Simulation summary

1. Ga₆YCa₂ in P6/mmm: r2SCAN meta-GGA (remark: doubtful) density of states within about 0.2 eV of the Fermi level 0.392 states/eV per atom
2. B1 muriate of potash: WC mean electron effective mass 0.44 electron masses [observed: electron mass = 0.9 m_e (polaron mass, approximate, cyclotron resonance)]
3. LaCuFeO₆ in P1: r²SCAN+U elastic constant (C44) 24.9 GPa, elastic constant (C55) 25.4 GPa, elastic constant (C66) 29.2 GPa, elastic constant (C14) 0.8 GPa, elastic constant (C15) -7.7 GPa, elastic constant (C16) -6.6 GPa
4. RuCo8 in I4/mmm: r2SCAN meta-GGA formation energy 0.03 eV per atom
5. Sn₂PtS₃Se₃ in P3m1: r²SCAN+rVV10 density 6.138 g/cm³, mean distance to the nearest neighbour 2.564 Å, lattice constant a 3.705 Å, lattice constant c 17.43 Å, mean distance from the Sn site to its 6 nearest neighbours 2.633 Å
6. SrSnSi3O9 in P-6c2, P on Si's site, in the growth that favours it most: r²SCAN with HSE06 band edges formation energy with Fermi level at valence band top (charge +1) -2.45 eV, formation energy with Fermi level at valence band top (charge -1) 7.40 eV
7. SnNb₂SiAs₂ in P2₁/m, 2 + 2 superlattice: MGGAC density of states within about 0.4 eV of the Fermi level 0.268 states/eV per atom
8. K8Cr4UO18(NO3)2 in P-1: r2SCAN meta-GGA elastic constant (C24) 2.5 GPa, elastic constant (C25) 1.2 GPa, elastic constant (C26) -3.3 GPa, elastic constant (C34) 0.3 GPa, elastic constant (C35) -7.0 GPa, elastic constant (C36) -3.4 GPa
9. magnesium zirconium trioxide in R3c: r2SCAN meta-GGA static dielectric constant 18.3
10. Ca₂NaSbO in P4/mmm: r2SCAN meta-GGA volume 21.3 Å³ per atom
11. In2MoO6 in P42/mnm, interstitial Mo: r²SCAN with HSE06 band edges (remark: further charges may be stable) emission width at 300 K (hole capture at charge +5) 0.48 eV
12. NpCe₃Ca₂N₆ in C2/m: r2SCAN meta-GGA formation energy -1.57 eV per atom
13. Ca2Y in P-3m1: r2SCAN meta-GGA interband ε2 (0.5 eV) 62, interband ε2 (0.75 eV) 37, interband ε2 (1 eV) 27, interband ε2 (1.25 eV) 19, interband ε2 (1.5 eV) 16, interband ε2 (2 eV) 8.0
14. ZrYSb in P4/nmm: r²SCAN+rVV10 volume 25.3 Å³ per atom
15. MnP-type nickel monosilicide in Pnma, at 300 K: r2SCAN meta-GGA frequency below which heat is carried (50%) 96 cm-1, frequency below which heat is carried (90%) 185 cm-1
16. Cu3MgScSe4 in P-43m: r2SCAN meta-GGA gap slope with pressure 56.0 meV/GPa, theoretical gap slope with log volume -3.54 eV, theoretical least direct gap slope with log volume -3.54 eV, hydrostatic bulk modulus 63.1 GPa